Calculated properties

Q: What does r²SCAN+rVV10, without spin-orbit coupling, averaged at 300 K, over all directions give for hexagonal ScAsSe2S (P63/m, hexagonal)?
A: The ⟨m_h*⟩ is 0.56 m_0.

Q: What does r²SCAN+rVV10, without spin-orbit coupling, averaged at 300 K, over all directions give for NiVF6 (R-3)?
A: The ⟨m_h*⟩ is 28.39 m_0.